- PdAuAg₂Si₆ (P2): GGA-PBEsol reflectance at 589 nm 67.36 %, n at 589 nm 3.249, absorption index k at 589 nm 4.665, n at 193 nm 0.963, absorption index k at 193 nm 2.178
- ordered Ba₀.₅Sr₀.₅AuAs (P-6m2), (2,2) superlattice: r²SCAN reflectance at 589 nm 43.09 %, n at 589 nm 4.189, absorption index k at 589 nm 1.587, n at 193 nm 1.580, absorption index k at 193 nm 1.494
- InB4P3Sb2 (R3m): r2SCAN+rVV10 reflectance at 589 nm 32.83 %, n at 589 nm 3.676, absorption index k at 589 nm 0.153, n at 193 nm 1.844, absorption index k at 193 nm 2.947
- MgAl2O4 spinel (Fd-3m), -0.75% uniaxial strain along [111]: r²SCAN reflectance at 589 nm 6.519 %, n at 589 nm 1.686, absorption index k at 589 nm 0.000, n at 193 nm 1.986, absorption index k at 193 nm 0.099 [experiment: unstrained MgAl2O4 (spinel, Fd-3m): refractive index 1.718 (at 589 nm)]
- Zr₂GeSbTe₂ (P-4m2): MS-PBEl reflectance at 589 nm 51.75 %, n at 589 nm 4.206, absorption index k at 589 nm 2.787, n at 193 nm 1.224, absorption index k at 193 nm 2.468
- V₃Ta₅ (P4/mmm): GGA-PBEsol (remark: doubtful: two programs disagree under PBEsol) reflectance at 589 nm 50.03 %, n at 589 nm 3.206, absorption index k at 589 nm 2.824
- TaP (Cmcm), biaxially strained by -2% in the (001) plane: GGA-PBEsol reflectance at 589 nm 53.89 %, n at 589 nm 3.635, absorption index k at 589 nm 3.170, n at 193 nm 2.350, absorption index k at 193 nm 2.620
- BaGeN2 (I-42d): HSE06+BSE reflectance at 589 nm 18.91 %, n at 589 nm 2.539
- TiW (Pm-3m): TM reflectance at 589 nm 43.75 %, n at 589 nm 2.801, absorption index k at 589 nm 2.339, n at 193 nm 0.941, absorption index k at 193 nm 2.688
- Hf₂ZrN₂ (R3m), under 10 GPa pressure: r²SCAN reflectance at 589 nm 50.12 %, n at 589 nm 2.782, absorption index k at 589 nm 2.829, n at 193 nm 2.474, absorption index k at 193 nm 1.579
- Rh₄Cu₅ (I4/mmm): GGA-PBEsol reflectance at 589 nm 69.85 %, n at 589 nm 2.811, absorption index k at 589 nm 4.772, n at 193 nm 1.067, absorption index k at 193 nm 1.833
- Nb, biaxially strained by +1.6% in the (110) plane: AM05 reflectance at 589 nm 56.31 %, n at 589 nm 3.253, absorption index k at 589 nm 3.420, n at 193 nm 0.711, absorption index k at 193 nm 2.722 [experiment: unstrained Nb (Im-3m): refractive index 2.82 (at 633 nm)]
- Sc₃PdPt₂Sn₃ (P-62m): GGA-PBEsol reflectance at 589 nm 54.67 %, n at 589 nm 3.806, absorption index k at 589 nm 3.238, n at 193 nm 1.472, absorption index k at 193 nm 2.403
- WMo₄Si₃ (I4/mcm), +2.25% [100]/[001] shear strain: LAK reflectance at 589 nm 50.85 %, n at 589 nm 3.405, absorption index k at 589 nm 2.883, n at 193 nm 2.127, absorption index k at 193 nm 2.084